Computed values

At the DFT-r2SCAN level, Al6CON4 (P21) shows a cell volume V (24 atoms) of 255.4 Å³ and a volume per atom of 10.64 Å³.
At the PET-MAD-S 1.6 (machine-learned potential) level, PdNiGe2 (No. 31) shows a cell volume V of 118.5 Å³, a number of atoms in the cell of 8 and a volume per atom of 14.82 Å³.
At the PET-MAD-S 1.6+D3(BJ) (machine-learned potential) level, CsNa2AsSe4 (No. 121) shows a cell volume V (Z = 2) of 498.4 Å³.
At the DFT-r2SCAN level, NaMgCoH6 (No. 216) shows a cell volume V of 282.6 Å³ and a number of atoms in the cell of 36.
At the r2SCAN+SOC level, TaRh3 (No. 194) shows a cell volume V of 115.4 Å³, a number of atoms in the cell of 8 and a volume per atom of 14.43 Å³.
At the DFT-PBEsol level, Zn7Se4S2Te (Cm) shows a cell volume V (28 atoms) of 619.3 Å³.
According to DFT-r2SCAN, ZrSiC2 (No. 156) has a cell volume V of 267.6 Å³ and a number of formula units Z of 5.
At the DFT-r2SCAN level, Ga2C (No. 119) shows a cell volume V of 103.4 Å³, a number of atoms in the cell of 6 and a volume per atom of 17.24 Å³.